DFT results

compound, space group, theory, unit-cell volume [Å³], number of atoms in the cell
SrZnIn3, Fmm2, r²SCAN, 518.6, 20